DFT results

triclinic C₁₇H₁₀ClN₃O₂ (space group P1̄, triclinic) | r2SCAN+rVV10 shifted to the HSE06 gap | absorption threshold for vertical transitions at α = 1 μm⁻¹: 3.06 eV | computed offset of the absorption onset above the band gap: 0.06 eV | absorption threshold for vertical transitions at α = 10 μm⁻¹: 3.09 eV | direct absorption coefficient at 589 nm: 0.00 per μm | ideal solar cell efficiency for a 0.5 μm thick absorber with direct absorption only: 3.7 %
monoclinic C₈H₁₈Cl₄N₂O₄Pt (space group P2₁/c, monoclinic) | r2SCAN+rVV10 shifted to the HSE06 gap | absorption threshold for vertical transitions at α = 1 μm⁻¹: 3.82 eV | computed offset of the absorption onset above the band gap: 0.09 eV | absorption threshold for vertical transitions at α = 10 μm⁻¹: 5.59 eV | direct absorption coefficient at 589 nm: 0.00 per μm | ideal solar cell efficiency for a 0.5 μm thick absorber with direct absorption only: 0.2 %
monoclinic InIrCl₆ (space group C2, monoclinic) | r2SCAN+rVV10 shifted to the HSE06 gap | absorption threshold for vertical transitions at α = 1 μm⁻¹: 3.96 eV | computed offset of the absorption onset above the band gap: 0.26 eV | absorption threshold for vertical transitions at α = 10 μm⁻¹: 4.10 eV | direct absorption coefficient at 589 nm: 0.00 per μm | ideal solar cell efficiency for a 0.5 μm thick absorber with direct absorption only: 0.1 %
monoclinic HgNpO₂(TeO₃)₂ (space group C2/m, monoclinic) | r2SCAN+rVV10 shifted to the HSE06 gap | absorption threshold for vertical transitions at α = 1 μm⁻¹: 4.51 eV | computed offset of the absorption onset above the band gap: 1.00 eV | absorption threshold for vertical transitions at α = 10 μm⁻¹: 5.13 eV | direct absorption coefficient at 589 nm: 0.00 per μm | ideal solar cell efficiency for a 0.5 μm thick absorber with direct absorption only: 0.0 %